First-principles data

Q: What does r²SCAN give for SrCuScSe2S (Cmcm, #63)?
A: The root-mean-square displacement of strontium atoms along a at 298 K is 0.087 Å, the rms displacement u_rms of Sr along [010] at T = 298 K is 0.101 Å, the Sr c-axis RMS displacement at 298 K is 0.120 Å, the root-mean-square displacement of copper atoms along a at 298 K is 0.115 Å, the rms displacement u_rms of Cu along [010] at T = 298 K is 0.110 Å and the Cu c-axis RMS displacement at 298 K is 0.106 Å.